compound & symmetry & method & result \\
\hline
orthorhombic scandium rhodium telluride Sc2Rh5Te & Pbam & r2SCAN & energy above hull 0.0 meV/atom; cohesive energy 5.51 eV/atom; states at Fermi level 0.46 per eV per atom; unenhanced Sommerfeld coefficient 8.64 mJ/(mol K²); density 9.75 g/cm³; formation energy with spin-orbit coupling -0.807 eV/atom \\
MgNiIrSn & F-43m & r2SCAN & energy above hull 63 meV/atom; cohesive energy 4.47 eV/atom; states at Fermi level 0.58 per eV per atom; unenhanced Sommerfeld coefficient 5.48 mJ/(mol K²); density 10.76 g/cm³; formation energy with spin-orbit coupling -0.266 eV/atom \\
trigonal intermetallic LaSc3Ni8 & P3m1 & r2SCAN & energy above hull 59 meV/atom; cohesive energy 4.81 eV/atom; states at Fermi level 0.70 per eV per atom; unenhanced Sommerfeld coefficient 19.7 mJ/(mol K²); density 7.25 g/cm³ \\
tetragonal intermetallic MgAu6Bi & P4/mmm & r2SCAN & energy above hull 81 meV/atom; cohesive energy 3.20 eV/atom; states at Fermi level 0.35 per eV per atom; unenhanced Sommerfeld coefficient 6.56 mJ/(mol K²); density 15.44 g/cm³; formation energy with spin-orbit coupling -0.108 eV/atom \\
CrMn2Pt & P4/mmm & r2SCAN & energy above hull 0.0 meV/atom; cohesive energy 4.37 eV/atom; states at Fermi level 0.34 per eV per atom; unenhanced Sommerfeld coefficient 3.20 mJ/(mol K²); density 10.3 g/cm³; formation energy with spin-orbit coupling -0.463 eV/atom \\
Mg6PdCu2 & Immm & r2SCAN & energy above hull 42 meV/atom; cohesive energy 2.67 eV/atom; states at Fermi level 0.38 per eV per atom; unenhanced Sommerfeld coefficient 8.10 mJ/(mol K²); density 3.90 g/cm³ \\
orthorhombic titanium gallium germanide TiGaGe & Cmcm & r2SCAN & energy above hull 17 meV/atom; cohesive energy 4.26 eV/atom; states at Fermi level 0.50 per eV per atom; unenhanced Sommerfeld coefficient 3.57 mJ/(mol K²); density 6.66 g/cm³ \\
tetragonal hafnium germanide Hf2Ge & I4/mcm & r2SCAN & energy above hull 0.0 meV/atom; cohesive energy 6.25 eV/atom; states at Fermi level 0.37 per eV per atom; unenhanced Sommerfeld coefficient 2.58 mJ/(mol K²); density 12.39 g/cm³; formation energy with spin-orbit coupling -0.719 eV/atom \\
tetragonal intermetallic Y5CuAl4 & P4/mmm & r2SCAN & energy above hull 53 meV/atom; cohesive energy 4.27 eV/atom; states at Fermi level 0.62 per eV per atom; unenhanced Sommerfeld coefficient 14.6 mJ/(mol K²); density 4.46 g/cm³ \\
tetragonal intermetallic Y2MgZn2 & P4/mbm & r2SCAN & energy above hull 5 meV/atom; cohesive energy 2.92 eV/atom; states at Fermi level 0.65 per eV per atom; unenhanced Sommerfeld coefficient 7.65 mJ/(mol K²); density 4.75 g/cm³ \\
rhombohedral intermetallic CaLa3Pt8 & R3m & r2SCAN & energy above hull 2 meV/atom; cohesive energy 6.08 eV/atom; states at Fermi level 0.52 per eV per atom; unenhanced Sommerfeld coefficient 14.6 mJ/(mol K²); density 14.22 g/cm³; formation energy with spin-orbit coupling -1.112 eV/atom \\
ScTaFeRu & P4mm & r2SCAN & energy above hull 58 meV/atom; cohesive energy 6.08 eV/atom; states at Fermi level 0.30 per eV per atom; unenhanced Sommerfeld coefficient 2.88 mJ/(mol K²); density 10.32 g/cm³; formation energy with spin-orbit coupling -0.351 eV/atom \\
ScMgZrZn & F-43m & r2SCAN & energy above hull 103 meV/atom; cohesive energy 3.34 eV/atom; states at Fermi level 0.57 per eV per atom; unenhanced Sommerfeld coefficient 5.40 mJ/(mol K²); density 4.67 g/cm³ \\
orthorhombic intermetallic Rh3Al5 & Cmmm & r2SCAN & energy above hull 106 meV/atom; cohesive energy 5.13 eV/atom; states at Fermi level 0.35 per eV per atom; unenhanced Sommerfeld coefficient 6.56 mJ/(mol K²); density 6.64 g/cm³ \\
cubic iron aluminum silicide Fe2AlSi & Fm-3m & r2SCAN & energy above hull 33 meV/atom; cohesive energy 4.64 eV/atom; states at Fermi level 0.63 per eV per atom; unenhanced Sommerfeld coefficient 5.96 mJ/(mol K²); density 6.48 g/cm³ \\
Sc2Ir3Al9 & C2/c & r2SCAN & energy above hull 0.0 meV/atom; cohesive energy 5.31 eV/atom; states at Fermi level 0.33 per eV per atom; unenhanced Sommerfeld coefficient 10.8 mJ/(mol K²); density 6.79 g/cm³; formation energy with spin-orbit coupling -0.890 eV/atom \\